First-principles data

r2SCAN with HSE06 band edges run on tetragonal Sr2RhTaO6 (space group I4/m, #87), point defect V_O, site 8h at 0.22 0.29 0, in the growth that favours it most (remark: further charges may be stable) finished: formation energy with the Fermi level at midgap = 2.52 eV
r2SCAN+rVV10 run on monoclinic Rb2In2As2O (space group C2/m, #12) finished: G = 20 GPa, Young modulus = 50 GPa
r2SCAN+U run on monoclinic KLi2UBr6 (space group C2/c, #15) finished: ⟨q_Bader⟩(K) = 0.86 e, ⟨q_Bader⟩(Li) = 0.90 e, ⟨q_Bader⟩(U) = 2.04 e, ⟨q_Bader⟩(Br) = -0.78 e
r2SCAN+rVV10 run on monoclinic Na3La2PrTe6 (space group C2/m, #12) finished: formation energy = -1.62 eV per atom
Boltzmann equation in r2SCAN run on tetragonal AgGaTe2 (space group I-42d, #122) finished: off-diagonal fraction κ_OD/κ_L at 300 K (BTE, r2SCAN) = 5.00 %, lattice thermal conductivity anisotropy ratio κ_max/κ_min at 300 K (BTE, r2SCAN) = 1.02, minimum principal component of κ_ph(300 K) from the BTE at the r²SCAN level = 1.69 W/m-K, mean relative phonon linewidth at 300 K (BTE, r2SCAN) = 3.10 %, r2SCAN direction-averaged lattice thermal conductivity κ_L at 300 K = 1.7 W/m-K; vs measured: thermal conductivity 1 W/(m K) (chalcopyrite, 300 K)
r2SCAN+rVV10 run on MgSnSb (space group P21/m) finished: ⟨q_Bader⟩(Mg) = 1.55 e, ⟨q_Bader⟩(Sn) = 0.05 e, ⟨q_Bader⟩(Sb) = -1.60 e
DFT (r2SCAN) run on ScZr2TlB5 (space group P-3m1) finished: magnetic moment per atom = 0.00 μ_B/atom
DFT (r2SCAN) run on orthorhombic BaMgO2 (space group Cmcm, #63) finished: E(VB) − E(VB−1) = 0.15 eV
hybrid DFT (HSE06) run on ZrGeO4 (space group P4/nbm), -1% biaxial strain in the (001) plane finished: lattice strain Δd/d_0 of the (001) planes = 0.605 %
r2SCAN+rVV10 run on tetragonal MgSe (space group P42/mnm, #136) finished: hull distance = 53 meV atom⁻¹, crystal binding energy relative to isolated atoms = 3.68 eV per atom, volumetric mass density = 3.16 g/cc; vs measured: MgSe (phase not stated): cohesive energy 662 kJ/mol (heats of formation), density 4.21 g/cm³
hybrid DFT (HSE06) run on monoclinic Ga2TeSeS (space group Cc, #9) finished: calculated energy band gap = 1.13 eV
hybrid DFT (HSE06) run on tetragonal GaAs (space group P42/mnm, #136), +3.6% biaxial strain in the (001) plane finished: cell length a = 7.192 angstrom, c = 3.957 angstrom, volumetric mass density = 4.694 g/cc, average nearest-neighbor distance = 2.475 angstrom, shortest center-to-vertex distance in the Ga coordination polyhedron = 2.475 angstrom, first-shell Ga bond distance (max.) = 2.545 angstrom; vs measured: unstrained GaAs (F-43m): density 5.32 g/cm³ (semi-insulating)
DFT (r2SCAN) run on tetragonal ScPd9Bi2 (space group P4/mmm, #123) finished: shortest Pd–Pd bond length = 2.80 angstrom, d_NN(Sc–Pd) = 2.80 angstrom, d_NN(Pd–Bi) = 2.87 angstrom
DFT (r2SCAN) run on D022 HfAl3 (space group I4/mmm) finished: G = 94 GPa, Young modulus = 221 GPa
DFT-PBEsol run on Al4GeHfO10 (space group Amm2) (remark: without LO-TO splitting) finished: highest-frequency Γ mode without LO–TO splitting = 867 cm-1
r2SCAN+rVV10 run on tetragonal CuZn2AlTe4 (space group I-42m, #121), at 600 K finished: cubic anharmonic force as a percentage of the harmonic force at classical thermal displacements = 29, four-phonon percentage of the total scattering rate of heat-carrying phonons = 27, percentage contribution of tunneling to thermal conductivity = 3
r2SCAN+rVV10 run on triclinic C32H30S2 (space group P-1, #2) finished: E(VB) − E(VB−1) = 0.63 eV
vdW-DF2 run on H6Cu3ZnO6Cl2 (space group P-3m1), neutral Zn-on-Cu antisite, 36-atom cell finished: total spin moment m_s of the cell = 4.995 Bohr magnetons, largest local magnetic moment (spin contribution) = 0.625 Bohr magnetons
hybrid DFT (HSE06) run on tetragonal BaCaRe2O6 (space group P42/nmc, #137) finished: calculated energy band gap = 2.49 eV
DFT (r2SCAN) run on orthorhombic ScHfCu6 (space group Pmm2, #25) finished: interband imaginary permittivity ε″ at 0.5 eV = 78, interband imaginary permittivity ε″ at 0.75 eV = 41, interband imaginary permittivity ε″ at 1 eV = 28, interband imaginary permittivity ε″ at 1.25 eV = 19, interband imaginary permittivity ε″ at 1.5 eV = 16, interband imaginary permittivity ε″ at 2 eV = 13
DFT (r2SCAN) run on La2In3Ge2 (space group C2/m) finished: Ge quadrupolar coupling constant C_Q (absolute value) = 31.5 MHz, highest Ge NQR frequency = 5.04 MHz
PBEsol+DMFT run on tetragonal MnGaSn (space group I4mm, #107) finished: max. long-lived d moment (PM state) = 3.078 Bohr magnetons, largest instantaneous d-shell magnetic moment = 3.331 Bohr magnetons
r2SCAN+rVV10 run on triclinic Gd7CoI12 (space group P1, #1), at 300 K finished: phonon thermal conductivity in the a direction inside one 100 nm grain = 0.47 W/m-K, b-axis κ_ph within one 100 nm crystallite = 0.49 W/m-K, intragrain lattice thermal conductivity along c for a grain size of 100 nm = 0.48 W/m-K
DFT (r2SCAN) run on rhombohedral LiRuF6 (space group R-3, #148) finished: u_rms,∥c(Li, 298 K) = 0.138 angstrom, root-mean-square displacement of lithium perpendicular to the c axis at 298 K = 0.146 angstrom, u_rms,∥c(Ru, 298 K) = 0.098 angstrom, root-mean-square displacement of ruthenium perpendicular to the c axis at 298 K = 0.108 angstrom, u_rms,∥c(F, 298 K) = 0.135 angstrom, root-mean-square displacement of fluorine perpendicular to the c axis at 298 K = 0.140 angstrom
DFT-PBEsol run on ScNiCuAl (space group P-3m1) finished: bulk modulus = 123 GPa
r2SCAN+rVV10 run on Fd-3m ZnAl2O4(100) on R-3m Cs2O(10-14) finished: minimum distance across the interface d_min = 1.70 angstrom
r2SCAN+rVV10 run on orthorhombic Sr3MgIn (space group Cmcm, #63) finished: G = 15 GPa, Young modulus = 37 GPa
DFT (r2SCAN) run on tetragonal Cu3SiS4 (space group I-42m, #121) finished: mean atoms-in-molecules (AIM) basin volume for Cu = 13.1 Å3, mean atoms-in-molecules (AIM) basin volume for Si = 6.2 Å3, mean atoms-in-molecules (AIM) basin volume for S = 23.4 Å3
HSE06+SOC run on rhombohedral SiP (space group R-3m, #166), holes in the valence band finished: maximum power factor per unit relaxation time (PF/τ) at 300 K = 5.5 ×10¹⁰ W/(m K² s), maximum power factor per unit relaxation time (PF/τ) at 600 K = 14 ×10¹⁰ W/(m K² s), maximum power factor per unit relaxation time (PF/τ) at 900 K = 24 ×10¹⁰ W/(m K² s)
r2SCAN+SOC run on orthorhombic SrRh2Ga2 (space group Fddd, #70) (remark: The undoped crystal's own electrons and holes change the coefficient by 10 μV/K or more up to 10¹⁹ per cm³ at 300 K, up to 10²⁰ at 600 K and up to 10²¹ at 900 K, and the second set's often at heavier doping and lower temperature too. Those values, of which some even have their sign reversed, hang on the gap, and on giving electrons and holes the same relaxation time. HSE06 gives these bands a gap of 0.05 eV) finished: Seebeck coefficient S (undoped, DOS scattering, 300 K) = 62 μV/K, Seebeck coefficient S (undoped, DOS scattering, 600 K) = 30 μV/K, Seebeck coefficient S (undoped, DOS scattering, 900 K) = 14 μV/K
r2SCAN+U run on LiMoSb2O8 (space group Cmmm) finished: d_NN(Mo–O) = 1.93 angstrom, d_NN(Sb–O) = 1.96 angstrom, d_NN(Li–O) = 2.06 angstrom
vdW-DF-cx run on monoclinic HfSn2S2Se4 (space group Cm, #8), +0.8% uniaxial strain along [010] finished: calculated energy band gap = 0.45 eV